According to G0W0@r2SCAN, with spin-orbit coupling where it matters, averaged at 300 K, over all directions, SrPdO3 in Pnma (start: r²SCAN, carriers: electrons) has an average electron effective mass me* from G0W0 of 1.43 m_0.